{"compound": "CdZn3Se4", "space_group": "P-4m2, tetragonal", "system": "Li_Cd", "method": "DD-RSH-CAM", "remark": "further charges may be stable", "transition level above valence band (+1/-1) [eV]": 0.13, "transition level below conduction band (+1/-1) [eV]": 2.57}
{"compound": "Ca2Mn2Si2C", "space_group": "I4/mmm", "method": "r2SCAN + SOC", "orbital moments (spins along a, C) [μB]": 0.001}
{"compound": "MgRuO4", "space_group": "Pnc2", "system": "+0.8% biaxial strain in the (001) plane", "method": "DFT (r2SCAN)", "lowest optical phonon at the zone centre (negative if imaginary) [cm⁻¹]": 140.6}
{"compound": "KNO3", "space_group": "R3m", "method": "DFT (r2SCAN)", "highest polar longitudinal frequency [cm-1]": 1465}